With MGGAC, we obtain for CsSmS2 (space group No. 166) a net spin moment of 1.25 μ_B/atom.

Calculations on Mn3(SeO3)4 (space group No. 2) with r2SCAN+U+rVV10 (remark: the magnetic order is undecided) yield a net spin moment of 0.68 μ_B/atom.